Computed values

C-type Y2O3, Al–Ge complex (Al_Y–Ge_Y) by PBE0 (remark: the host may rearrange around Al_Y–Ge_Y(+3)) -> E_b (Al_Y^2+ + Ge_Y^+ ⇌ (Al_Y–Ge_Y)^3+, > 0 is attractive) 0.40 eV